Crystal	Space group	Case	Method	Remark	Result
Sn$_{7}$GeO$_{16}$	Immm	substitutional aluminum on the tin site, site 2a at 0 0 0	r²SCAN with HSE06 band edges	further charges may be stable	(0/-) acceptor level above the valence band 0.97 eV; (0/-) acceptor level below the conduction band 1.87 eV
CrNi5Ir2	Pbam	-	DFT-r2SCAN	-	distance between the nearest nickel and iridium atoms 2.52 Å; distance between the nearest chromium and nickel atoms 2.56 Å
MnP4	Cc	at 600 K	DFT-r2SCAN	-	phononic part of the thermal conductivity 19 W m-1 K-1; lattice thermal conductivity κ$_{l}$ in the absence of isotopic disorder 19 W m-1 K-1; lattice thermal conductivity including grain-boundary scattering (100 nm grains) 12 W m-1 K-1; thermal diffusivity α (lattice only) 7.1 mm²/s; isochoric heat capacity per unit volume 2.69 MJ/(m³ K); anharmonic linewidth/frequency (heat-capacity-weighted, %) 0.46
RuAs4	P-1	-	r²SCAN with spin–orbit coupling	-	valence-band spin-splitting energy 0.00 meV; valence-band linear Rashba/Dresselhaus spin-splitting coefficient 0.00 eV Å; CB spin splitting 0.00 meV; spin-splitting strength α in the conduction band 0.00 eV Å
Fr2RbZnF6	Fm-3m	-	DFT-r2SCAN	-	R(450 nm) 20 %; R(550 nm) 10 %; R(633 nm) 5 %; R(650 nm) 5 %
Ta$_{3}$Rh$_{5}$	Cmmm	-1.6% biaxial strain in the (001) plane	DFT-PBEsol	without LO-TO splitting	highest phonon wavenumber at q = 0 (without LO–TO splitting) 227 1/cm
Sr$_{3}$CaHg$_{8}$	Cm	-	DFT-HSE06	-	V/N 28 Å3/atom
ZrW$_{3}$O$_{8}$	P1	-	DFT-r2SCAN	-	V/N 11 Å3/atom
AgMg$_{2}$AlSe$_{4}$	I$\bar{4}$2m	-	r²SCAN+rVV10	-	lattice thermal conductivity along the a axis at 300 K from the Boltzmann transport equation with r2SCAN 2.66 W m-1 K-1; b-axis κ$_{l}$ at T = 300 K obtained by solving the BTE with the r²SCAN functional 2.66 W m-1 K-1; r2SCAN BTE lattice thermal conductivity along c at 300 K 2.50 W m-1 K-1; r2SCAN BTE mean free path Λ$_{50}$ at 50% thermal conductivity accumulation at 300 K 66.9 nm; isotopically pure average lattice thermal conductivity at 300 K (r2SCAN, BTE) 2.64 W m-1 K-1; relative weight of four-phonon processes in the scattering of heat-conducting phonons at 300 K (r2SCAN Boltzmann transport) 24.6 %
ThFe2B2	I4/mmm	double counting: fixed, bands: pbesol, kelvin: 600	PBEsol+DMFT at 600 K with a fixed double counting	-	spectral weight on magnetic ions normalised to the total at the poorer edge of the DMFT energy gap, assigned 0 if there is no gap or a broad band sets it 0.00 %
ZrMo$_{3}$Se$_{2}$Te$_{6}$	P3m1	-	DFT (LDA)	doubtful: it includes the strain energy of another functional's geometry	formation energy from the elements -0.5 eV/atom
NaErS$_{2}$(10$\bar{1}$1)/hexagonal MoTe$_{2}$(0001) junction, coincidence cell 2	-	-	r²SCAN+rVV10 with HSE06 band edges	4f levels left out	band offset VBM(NaErS$_{2}$) − VBM(MoTe$_{2}$) -0.871 eV; band offset CBM(NaErS$_{2}$) − CBM(MoTe$_{2}$) 1.06 eV
TiWO5	Amm2	-	MACE-MPA-0 (machine-learned potential)	-	V/N 14 Å3/atom
NiCuZn2	Fm-3m	-	DFT-r2SCAN	-	G-modulus 41 GPa; E 112 GPa
Sr$_{2}$Pt$_{4}$Ga$_{3}$Al(001)	P$\bar{4}$m2	terminated by a half layer of Sr, with Ga beneath	DFT-r2SCAN	-	work function Φ 2.0 eV
Au3Bi5Sb	P31m	-	r²SCAN+D4	-	incompressibility 53 GPa
CuRhS$_{2}$	R$\bar{3}$m	CB electrons	r²SCAN with spin–orbit coupling	The undoped crystal's own electrons and holes change the coefficient by 10 μV/K or more up to 10¹⁹ per cm³ at 900 K, and the second set's often at heavier doping and lower temperature too. Those values hang on the gap, and on giving electrons and holes the same relaxation time. r2SCAN usually makes a gap too narrow. HSE06 gives these bands a gap of 1.65 eV	absolute Seebeck coefficient S(T = 300 K) at doping level N = 1e+18 cm⁻³ -519 uV/K; absolute Seebeck coefficient S(T = 300 K) at doping level N = 1e+19 cm⁻³ -323 uV/K; absolute Seebeck coefficient S(T = 300 K) at doping level N = 1e+20 cm⁻³ -144 uV/K; absolute Seebeck coefficient S(T = 300 K) at doping level N = 1e+21 cm⁻³ -42 uV/K
Sc$_{3}$PdGa$_{3}$(10$\bar{1}$)	C2/m	-	DFT-r2SCAN	-	work function Φ 3.0 eV
Y$_{2}$CoZn	P4/mmm	-	DFT-r2SCAN	-	ρ × λ (worst axis) 36.9 ×10⁻¹⁶ Ω m²
ScHf$_{5}$N$_{3}$	C2/m	-	DFT-r2SCAN	-	incompressibility 190 GPa
BaCuScTe2Se	Cmcm	F on Te's site	r²SCAN+rVV10 with HSE06 band edges	-	(+/0) donor level above the valence band 1.00 eV; (+/0) donor level below the conduction band 0.02 eV
LiGaSe$_{2}$	I$\bar{4}$2d	-	DFT-r2SCAN	-	lowest optical phonon frequency at Γ (imaginary shown as negative) 76.12 1/cm
K2WO2F4	C2/m	-	DFT-HSE06	-	calculated band gap E$_{g}$ 4.2 eV
Sr2CuMnO3S	P4/nmm	dilute Al solute	DFT-r2SCAN	it replaces Mn	dissolution energy at saturation 0.13 eV; change in volume on solute incorporation -4.4 Å³ per solute atom
MnRhZnAl2	I4mm	-	DFT-r2SCAN	-	calculated band gap E$_{g}$ 0.0 eV
Co2Ga2Se5	P-3m1	-	DFT-HSE06	-	magnetic moment per atom 0.2 μB/atom
La$_{2}$PdS$_{3}$	C2/c	-	r²SCAN+rVV10	-	average Bader charge of La 1.89 e; average Bader charge of Pd -0.22 e; average Bader charge of S -1.19 e
Sc2ZrN3	Immm	-	DFT-r2SCAN	-	formation energy from the elements -2.1 eV/atom
K2ScUSe4	P2/m	-	r²SCAN+rVV10	-	orbital-resolved DOS at E$_{F}$ for Sc 3d (eV⁻¹ per Sc atom) 0.17; orbital-resolved DOS at E$_{F}$ for U 6d (eV⁻¹ per U atom) 0.11; orbital-resolved DOS at E$_{F}$ for U 5f (eV⁻¹ per U atom) 0.18; orbital-resolved DOS at E$_{F}$ for Se 4p (eV⁻¹ per Se atom) 0.013
In4As3Sb	R3m	-1% biaxial strain in the (0001) plane	DFT-PBEsol	-	strain-induced change in total energy 1.998 meV atom⁻¹; average in-plane stress (σ$_{xx}$ + σ$_{yy}$)/2 (tensile > 0) -1.088 GPa
La$_{8}$CoIr$_{3}$	R$\bar{3}$m	-	r²SCAN+rVV10	-	calculated band gap E$_{g}$ 0.0 eV
HgPu(PO$_{4}$)$_{2}$	C2/m	-	DFT-r2SCAN	-	conduction-band effective mass 7.60 mₑ